Simulation summary

With DFT (r2SCAN), we obtain for BaNi2Si2 in I4/mmm, #139 a volume of the unit cell (Z = 2) of 194.6 Å³.
With DFT (r2SCAN), we obtain for Zr8O2N3 in C2/m, #12 a volume of the unit cell (Z = 2) of 386.6 Å³ and a volume per atom of 14.87 Å³.